DFT results

GaAlN2 in R-3m, at 3 GPa by DFT-r2SCAN => change in volume -1.123 %
Cd2BrCl3 in Pm by r²SCAN+rVV10 => volume 25.8 Å³ per atom
NaPdF4 in P21/c by DFT-r2SCAN => electron density of states mass 3.4 m_e, effective density of conduction states at 300 K 1.6e+20 per cm³, distance to the next conduction band of its spin 1.03 eV, hole mass 4.4 m_e, hole density of states mass 6.4 m_e, effective density of valence states at 300 K 4e+20 per cm³
Mn2Fe3Nb(PO4)6 in R3, #146 by DFT-HSE06 => sizes of the largest moments within atomic spheres (Mn) 4.36 μB, sizes of the largest moments within atomic spheres (Fe) 4.07 μB
Ca6Pd3Au in P21/m by DFT-r2SCAN => mean Bader charge (Ca) 1.28 e, mean Bader charge (Pd) -1.95 e, mean Bader charge (Au) -1.84 e
Ta2WSiC4 in P3m1, #156, +2.25% biaxial strain in the (0001) plane by DFT (LDA) => density of states within about 0.2 eV of the Fermi level 0.518 states/eV per atom
cobalt tin sulfide (Co2Sn3S3) in R-3, #148 by DFT-r2SCAN => energy above hull 0.0 meV/atom, cohesive energy 3.91 eV/atom, density 6.29 g/cm³, formation energy with spin-orbit coupling -0.399 eV/atom
Mg6PtIn2 intermetallic in P-62m, #189 by DFT-r2SCAN => unscreened plasma energy of free electrons 5.47 eV, least unscreened plasma energy over polarisations 5.36 eV, lowest plasmon 11.19 eV, plasmonic quality −ε1/ε2 at 633 nm 0.90, sunlight absorbed by an opaque piece 24 %, daylight through a 10 nm film 18 %